Within PBE, rhombohedral CsSmTe₂ [R-3m, #166] (remark: 4f moments left out) is found to have a magnetic moment of 0.00 μB/atom.
Within HSE06, Mg2Cd2SeTe3 [Amm2] (+2% uniaxial strain along [001]) is found to have a theoretical minimum direct band gap of 1.897 eV.
Hᵢ in hexagonal magnesium carbodiimide [P6₃/mmc, #194] was studied in r2SCAN, where its binding energy (BE) of one additional H atom equals -2.35 eV, its relaxation volume Ω_rel of an interstitial hydrogen atom equals 2.2 Å³ and its difference in total cell magnetic moment (with minus without one interstitial H atom) equals 1 Bohr magnetons.
rhombohedral CsGeF₃ [R3m, #160] was studied in HSE06, where its E_f equals -2.51 eV/atom.
Within r2SCAN, trigonal WVC₂ [P-3m1, #164] is found to have an E_f of -0.15 eV/atom.
KPt3Al2 [P6/mmm] was studied in r2SCAN, where its E_f equals -0.78 eV/atom.
tetragonal CsCoSn₄ [I4/mcm, #140] was studied in PBE, where its cell volume per atom equals 31.6 Å³ per atom.
cubic CaPdSb [F-43m, #216] was studied in r2SCAN, where its ωp,mid/ωp,max (principal values) equals 1 and its a* − b* equals 11.
Within r2SCAN, cubic TaPtTl [F-43m, #216] is found to have a high-frequency dielectric constant ε∞ of 20.79, a min. optical phonon freq. (Γ point) of 129 cm⁻¹ and a maximum vibrational wavenumber of 187 cm⁻¹.
Within HSE06, trigonal Li₂ZrP₂ [P-3m1, #164] is found to have a theoretical smallest direct gap of 1.01 eV.
Within r2SCAN+rVV10, tetragonal Sn₄O(PO₄)₂ [I-42d, #122] is found to have a magnetic moment of 0.00 μB/atom.
tetragonal DyRhSi [I4₁md, #109] was studied in r2SCAN (remark: 4f levels left out), where its theoretical energy gap equals 0.00 eV.